Computed values

r²SCAN with spin–orbit coupling run on WBi2O6 (space group C2/m), conduction electrons finished: peak relaxation-time-normalized power factor at 300 K = 12 ×10¹⁰ W/(m K² s), peak relaxation-time-normalized power factor at 600 K = 19 ×10¹⁰ W/(m K² s), peak relaxation-time-normalized power factor at 900 K = 28 ×10¹⁰ W/(m K² s)
HSE06 with spin–orbit coupling run on ZrAsO4 (space group Cm), mobile holes (h⁺) finished: peak relaxation-time-normalized power factor at 300 K = 13 ×10¹⁰ W/(m K² s), peak relaxation-time-normalized power factor at 600 K = 18 ×10¹⁰ W/(m K² s), peak relaxation-time-normalized power factor at 900 K = 17 ×10¹⁰ W/(m K² s)
HSE06 with spin–orbit coupling run on ZnAl2Se3S (space group P1), electrons finished: peak τ-scaled power factor σS²/τ at 300 K under the constraint abs(S) ≥ 100 μV K⁻¹ = 2.0 ×10¹⁰ W/(m K² s), peak τ-scaled power factor σS²/τ at 600 K under the constraint abs(S) ≥ 100 μV K⁻¹ = 16 ×10¹⁰ W/(m K² s)
r²SCAN with spin–orbit coupling run on 1T-PtSe2 (space group P-3m1), electrons (remark: The undoped crystal's own electrons and holes change the coefficient by 10 μV/K or more up to 10²⁰ per cm³ at 300 K, up to 10²⁰ at 600 K and up to 10²¹ at 900 K, and the second set's often at heavier doping and lower temperature too. Those values hang on the overlap, and on giving electrons and holes the same relaxation time. r2SCAN can close a real gap. HSE06 gives these bands no gap) finished: peak relaxation-time-normalized power factor at 300 K = 50 ×10¹⁰ W/(m K² s), peak relaxation-time-normalized power factor at 600 K = 120 ×10¹⁰ W/(m K² s), peak relaxation-time-normalized power factor at 900 K = 160 ×10¹⁰ W/(m K² s)
HSE06 with spin–orbit coupling run on SrMg2Ga2N4 (space group Cm), electrons finished: peak relaxation-time-normalized power factor at 300 K = 1.9 ×10¹⁰ W/(m K² s), peak relaxation-time-normalized power factor at 600 K = 5.3 ×10¹⁰ W/(m K² s), peak relaxation-time-normalized power factor at 900 K = 9.5 ×10¹⁰ W/(m K² s)
HSE06 with spin–orbit coupling run on Pd3Sr2O8 (space group R-3m), mobile holes (h⁺) finished: peak relaxation-time-normalized power factor at 300 K = 7.6 ×10¹⁰ W/(m K² s), peak relaxation-time-normalized power factor at 600 K = 13 ×10¹⁰ W/(m K² s), peak relaxation-time-normalized power factor at 900 K = 17 ×10¹⁰ W/(m K² s)
r²SCAN with spin–orbit coupling run on Zn2Ba2O2TeSe (space group P3m1), conduction electrons finished: peak relaxation-time-normalized power factor at 300 K = 3.4 ×10¹⁰ W/(m K² s), peak relaxation-time-normalized power factor at 600 K = 8.0 ×10¹⁰ W/(m K² s), peak relaxation-time-normalized power factor at 900 K = 12 ×10¹⁰ W/(m K² s)
HSE06 with spin–orbit coupling run on PtHfSi (space group Pnma), conduction electrons finished: peak relaxation-time-normalized power factor at 300 K = 4.4 ×10¹⁰ W/(m K² s), peak relaxation-time-normalized power factor at 600 K = 13 ×10¹⁰ W/(m K² s), peak relaxation-time-normalized power factor at 900 K = 21 ×10¹⁰ W/(m K² s)
HSE06 with spin–orbit coupling run on rock-salt ScSb (space group Fm-3m), electrons finished: peak relaxation-time-normalized power factor at 300 K = 0.87 ×10¹⁰ W/(m K² s), peak relaxation-time-normalized power factor at 600 K = 3.5 ×10¹⁰ W/(m K² s), peak relaxation-time-normalized power factor at 900 K = 7.7 ×10¹⁰ W/(m K² s)
r²SCAN with spin–orbit coupling run on Y4C7 (space group P21/c), mobile holes (h⁺) (remark: The undoped crystal's own electrons and holes change the coefficient by 10 μV/K or more up to 10¹⁹ per cm³ at 300 K, up to 10²⁰ at 600 K and up to 10²⁰ at 900 K, and the second set's often at heavier doping and lower temperature too. Those values, of which some even have their sign reversed, hang on the gap, and on giving electrons and holes the same relaxation time. r2SCAN usually makes a gap too narrow. HSE06 gives these bands a gap of 0.33 eV) finished: peak τ-scaled power factor σS²/τ at 300 K under the constraint abs(S) ≥ 100 μV K⁻¹ = 4.4 ×10¹⁰ W/(m K² s), peak τ-scaled power factor σS²/τ at 600 K under the constraint abs(S) ≥ 100 μV K⁻¹ = 15 ×10¹⁰ W/(m K² s)
r²SCAN with spin–orbit coupling run on perrierite-type Ti5Sr4Si4O22 (space group C2/m), mobile holes (h⁺) (remark: The holes are so heavy that they may hop rather than move in bands, which the calculation assumes) finished: peak relaxation-time-normalized power factor at 300 K = 4.4 ×10¹⁰ W/(m K² s), peak relaxation-time-normalized power factor at 600 K = 4.3 ×10¹⁰ W/(m K² s), peak relaxation-time-normalized power factor at 900 K = 4.6 ×10¹⁰ W/(m K² s)
r²SCAN with spin–orbit coupling run on olivine-type YNaGeO4, conduction electrons finished: peak relaxation-time-normalized power factor at 300 K = 2.8 ×10¹⁰ W/(m K² s), peak relaxation-time-normalized power factor at 600 K = 7.8 ×10¹⁰ W/(m K² s), peak relaxation-time-normalized power factor at 900 K = 14 ×10¹⁰ W/(m K² s)
HSE06 hybrid DFT run on PbFCl-type PrOCl (space group P4/nmm), electrons finished: peak relaxation-time-normalized power factor at 300 K = 3.0 ×10¹⁰ W/(m K² s), peak relaxation-time-normalized power factor at 600 K = 17 ×10¹⁰ W/(m K² s), peak relaxation-time-normalized power factor at 900 K = 40 ×10¹⁰ W/(m K² s)
HSE06 with spin–orbit coupling run on benitoite-type BaSi4O9, conduction electrons finished: peak relaxation-time-normalized power factor at 300 K = 3.4 ×10¹⁰ W/(m K² s), peak relaxation-time-normalized power factor at 600 K = 9.9 ×10¹⁰ W/(m K² s), peak relaxation-time-normalized power factor at 900 K = 20 ×10¹⁰ W/(m K² s)
HSE06 with spin–orbit coupling run on AgTlS (space group Pnma), conduction electrons finished: peak τ-scaled power factor σS²/τ at 300 K under the constraint abs(S) ≥ 100 μV K⁻¹ = 3.9 ×10¹⁰ W/(m K² s), peak τ-scaled power factor σS²/τ at 600 K under the constraint abs(S) ≥ 100 μV K⁻¹ = 9.2 ×10¹⁰ W/(m K² s), peak τ-scaled power factor σS²/τ at 900 K under the constraint abs(S) ≥ 100 μV K⁻¹ = 40 ×10¹⁰ W/(m K² s)
r²SCAN with spin–orbit coupling run on BaNb2O3(AsO4)2 (space group R-3m), holes finished: peak relaxation-time-normalized power factor at 300 K = 16 ×10¹⁰ W/(m K² s), peak relaxation-time-normalized power factor at 600 K = 16 ×10¹⁰ W/(m K² s), peak relaxation-time-normalized power factor at 900 K = 18 ×10¹⁰ W/(m K² s)